First-principles data

Calculations on C2 Mn1 Y1 (Cmcm) (90° spiral magnetic order) with r²SCAN yield a magnetic moment per atom of 0.00 Bohr magnetons per atom.
With r²SCAN, we obtain for O4 Pu1 Rb2 Y1 (P2/m) an electron density-of-states effective mass of 0.84 m₀, an effective density of states in the conduction band at room temperature of 1.9e+19 cm⁻³, an energy separation to the next conduction band of the same spin of 0.07 eV, a valence-band hole effective mass of 33 m₀, a density of states effective mass of holes of 14 m₀ and a 300 K effective density of valence-band states N_V of 1.3e+21 cm⁻³.
With r²SCAN, we obtain for a (100) thin film of Ir1 Si1 Zr1 (t ≈ 13 Å, outermost Si atoms replaced with Sn) a DOS near E_F (about ±0.2 eV) of 0.659 states/eV per atom.
Calculations on LaAlSe2 (P21/m) with N12 (remark: doubtful: it includes the strain energy of another functional's geometry) yield a formation enthalpy of -1.22 eV per atom.
With r2SCAN+rVV10, we obtain for Hg1 K1 Li1 Te2 (I-4m2) an electron effective mass in the ab plane of 0.18 m₀ and an electron mass parallel to the c-axis of 0.11 m₀.
Calculations on neodymium aluminum borate (NdAl3(BO3)4) (C2/c) (temp. 600 K) with r²SCAN yield a frequency at which the normalised accumulated lattice thermal conductivity for 100 nm crystallites reaches 50% of 131 cm-1 and a frequency at which the normalised accumulated lattice thermal conductivity for 100 nm crystallites reaches 90% of 380 cm-1.
Calculations on neutral carbon at an interstitial site in Cr1 Ir1 Pt2 (P4/mmm) (periodic cell with 32 atoms) with PBEsol yield a greatest distance moved by any host atom of 0.133 Å.
Calculations on Ca1 Mo2 O9 P2 (Pnma) with HSE06 yield a maximum absolute local magnetic moment on Mo (atomic-sphere integration) of 1.70 μ_B.